Calculated properties

[HSE06 hybrid DFT] ZnGa3ON3 [#1], zinc vacancy defect (VZn), site 1a at 0.16 0.82 0.25: ε(2−/−) − E_v = 1.79 eV, E_c − ε(2−/−) = 0.82 eV
[HSE06 hybrid DFT] Bi2WO4(TeO3)2 [#15], oxygen self-interstitial (O_i) (remark: further charges may be stable): ε(2−/0) − E_v = 1.92 eV, E_c − ε(2−/0) = 1.99 eV
[r2SCAN with HSE06 band edges] β-lithium orthotantalate [#15], carbon substituting for oxygen (CO), site 8f at 0.17 0.38 0.86: ε(2−/−) − E_v = 3.44 eV, E_c − ε(2−/−) = 2.77 eV
[HSE06 hybrid DFT] LuAG (LuAG), hydrogen interstitial defect (H_i): ε(−/+) − E_v = 4.43 eV, E_c − ε(−/+) = 2.20 eV